PBEsol+DMFT predicts that CaNiAgGe [P4/nmm] has an electronic specific heat coefficient of 6.576 mJ/(mol K²).
PBEsol+DMFT gives LiZr2Mo [P4/mmm] an electronic specific heat coefficient of 11.884 mJ/(mol K²).